DFT results

Interstitial H in Ca3PbO (space group P63/mmc) was studied in a hydrogen-like model (on r²SCAN's band mass) (remark: a hydrogen-like estimate), where its defect's acceptor level, above the valence-band top equals 0.00 eV and its defect's deepest level, from the nearer band edge equals 0.00 eV.

Within DFT (r2SCAN), CsAu2F7 (space group C2/c, #15) is found to have a gap slope with pressure of -55.2 meV/GPa, a theoretical gap slope with log volume of 0.90 eV, a theoretical least direct gap slope with log volume of 0.78 eV and a hydrostatic bulk modulus of 16.2 GPa.

Within r²SCAN+U+rVV10, NaLi2TiBr6 (space group P1, #1) is found to have a volume of 25 Å³/atom.

hexagonal Ga2S3(10-10) surface (outermost layer Ga, subsurface Ga3S6) was studied in DFT (r2SCAN), where its outer atoms move out from slab middle (Ga) equals -0.56 Å.

FePtF6 (space group P-31c) was studied in DFT (PBEsol) (remark: without LO-TO splitting), where its highest zone-center phonon equals 534 cm-1.

Within DFT (r2SCAN), Nb2MoRh(100) surface (space group P4/mmm, #123) (outermost layer a half-occupied layer of Nb, subsurface MoRh) is found to have a surface energy of 2.8 J/m2.

GdLuO3 (space group Pnma, #62) was studied in DFT (r2SCAN), where its distance to the next valence band of its spin equals 0.00 eV.

Within DFT (r2SCAN), CsK2RhO4 (space group I-42m) is found to have an energy above hull of 64 meV/atom, a cohesive energy of 3.62 eV/atom and a density of 3.76 g/cm³.

Within DFT (r2SCAN), Ra3In2UO9 (space group P-3m1, #164) is found to have an electron density of states mass of 27 m_e, an effective density of conduction states at 300 K of 3.6e+21 per cm³, a distance to the next conduction band of 0.79 eV, a hole mass of 2.6 m_e, a hole density of states mass of 5.1 m_e and an effective density of valence states at 300 K of 2.9e+20 per cm³.

Within r²SCAN+rVV10 with HSE06 band edges, the Cmcm hafnium digermanide (021)/Pnnm ruthenium diantimonide (010) interface (remark: this method failed a lab check: a barrier's change between two metals on one substrate) is found to have an electron barrier of -0.0478 eV and a hole barrier of 0.569 eV.

Experiment gives Co0.5Ni0.5 (alloy, Fm-3m) a saturation moment per atom of 1.14 μB. Within r²SCAN+SOC, CoNi (space group C2/m) is found to have a spin magnetisation of 1.42 T.

Sc3Sn7 (space group Cmmm, #65) was studied in DFT (r2SCAN), where its width of hyperbolic range equals 0.00 eV and its mean interband ε2 from 800 to 2500 nm equals 61.